Computed values

ScRhNiLi (space group F-43m) | HSE06 hybrid DFT | unit cell volume (Z = 4) 223.7 Å³ | volume per atom 13.98 Å³